First-principles data

formula	space group	method	equilibrium volume at 300 K [Å^3/atom]	density ρ at T = 300 K [g/cm³]	B_static [GPa]	modulus of hydrostatic compression at a temperature of 0 K [GPa]	modulus of hydrostatic compression at a temperature of 300 K [GPa]	Cp(300 K) [J/(mol K)]
Ag₄(SO₄)Te	P2₁3, No. 198	r²SCAN	16.98	6.41	44	43	40	204